First-principles data

Calculations on Si3Ge5 in P-43m with GFN1-xTB (tight binding) yield a volume of the conventional unit cell of 187.4 Å³ and a number of formula units Z of 1.
With r2SCAN+D3(BJ), we obtain for NbTeSe4 in C2/c a volume of the conventional unit cell of 603.1 Å³, a number of formula units Z of 4 and a volume per atom of 25.13 Å³.
Calculations on Cs2Ga2AsPO in Cm with SevenNet-l3i5 (machine-learned potential) yield a volume of the conventional unit cell (14 atoms) of 383.1 Å³.
With PET-OMat-S (machine-learned potential), we obtain for Cd9ZnHg2S12 in Cm a volume of the conventional unit cell (Z = 2) of 1236 Å³.
Calculations on CaFe4Sb12 in Im-3 with HSEsol yield a volume of the conventional unit cell (Z = 2) of 760.9 Å³.
With PET-OMAD-S+D3(BJ) (machine-learned potential), we obtain for Ga4NPAs2 in C2 a volume of the conventional unit cell (Z = 2) of 289.1 Å³.
Calculations on CuGe2N3 in Imm2 with r²SCAN yield a volume of the conventional unit cell of 133.6 Å³ and a number of atoms in the cell of 12.
Calculations on WMoRuNi in P-1 with GGA-PBEsol yield a volume of the conventional unit cell (Z = 1) of 54.47 Å³.
Calculations on SiGe in P63/mmc with GGA-PBE yield a volume of the conventional unit cell of 73.15 Å³ and a number of formula units Z of 2.
With GGA-PBEsol, we obtain for BeZnS2 in Pmn21 a volume of the conventional unit cell of 132.4 Å³ and a number of atoms in the cell of 8.
With mBEEF, we obtain for Ca4H5F3 in P-43m a volume of the conventional unit cell (12 atoms) of 167.9 Å³ and a volume per atom of 13.99 Å³.
Calculations on LiScTiO4 in C2 with r2SCANh yield a volume of the conventional unit cell (14 atoms) of 151.1 Å³.
With rev-vdW-DF2, we obtain for Mg2Hg2S3Te in Pmmm a volume of the conventional unit cell of 174.6 Å³ and a number of atoms in the cell of 8.
Calculations on Cs3NdSb2O6 in P-3m1 with r²SCAN yield a volume of the conventional unit cell (12 atoms) of 277.8 Å³.
With GGA-PBEsol, we obtain for Cu in Fm-3m a volume of the conventional unit cell of 45.46 Å³ and a number of atoms in the cell of 4.
With GGA-PBEsol, we obtain for Fe4Pt5 in I4/mmm a volume of the conventional unit cell of 245.8 Å³ and a number of atoms in the cell of 18.
Calculations on HfSnS3Te in P3m1 with HSE06+D3(BJ) yield a volume of the conventional unit cell of 141.4 Å³ and a number of formula units Z of 1.
With PET-OMat-S+D3(BJ) (machine-learned potential), we obtain for cubic cadmium telluride a volume of the conventional unit cell of 277.8 Å³ and a number of formula units Z of 4.
Calculations on CuTlO2 in R-3m with r2SCAN+rVV10 yield a volume of the conventional unit cell (hexagonal axes) of 180.9 Å³ and a number of formula units Z of 3.
Calculations on Mg2NiF6 in P42/mnm with PBE+U yield a volume of the conventional unit cell (Z = 2) of 204.3 Å³.
Calculations on RhSn in P63/mmc with GGA-PBE yield a volume of the conventional unit cell of 80.98 Å³ and a number of formula units Z of 2.
Calculations on palladium diarsenide in Pnnm with GGA-PBEsol yield a volume of the conventional unit cell (6 atoms) of 110.8 Å³ and a volume per atom of 18.47 Å³.
Calculations on Cs2NaCeF6 in R-3m with r2SCAN+U yield a volume of the conventional unit cell (hexagonal axes, Z = 6) of 1240 Å³.
Calculations on KCu3O4 in P4/mmm with r2SCAN+U+rVV10 yield a volume of the conventional unit cell (Z = 1) of 110.5 Å³.